Nb6WIn (space group Pm-3) by DFT (r2SCAN) => interband ε2 (3 eV) 17, interband ε2 (5 eV) 11
interface between TiN(001) and Y2Si2O7(110) (thortveitite structure) by r2SCAN+rVV10 => spacing 2.11 Å
MgO (space group Fm-3m), interstitial N by hybrid DFT (HSE06) => zero phonon line (hole capture at charge -1) 3.86 eV, relaxation energy (hole capture at charge -1) 1.57 eV, emission peak if radiative (hole capture at charge -1) 2.29 eV, emission width at 300 K (hole capture at charge -1) 0.91 eV
Ba3CaO8Rh2 (space group #164) by DFT (r2SCAN) => density 5.655 g/cm³, mean distance to the nearest neighbour 2.091 Å, lattice constant a 5.825 Å, lattice constant c 7.853 Å, mean distance from the Rh site to its 4 nearest neighbours 1.897 Å
ClGdTe (space group #129) by r2SCAN with spin–orbit coupling => orbital moments (spins along c, Gd) 0.023 μB
WTeS/PtSeS vdW heterojunction by r2SCAN+rVV10 => binding energy 16.2 meV/Å², spacing 3.31 Å, interface dipole -0.0331 eV
AlHKP (space group #186) by optPBE-vdW => lowest optical phonon at the zone centre (negative if imaginary) 80.33 cm⁻¹
La3UO7 (space group Cmcm) by r2SCAN+U => net moment 0.09 μB/atom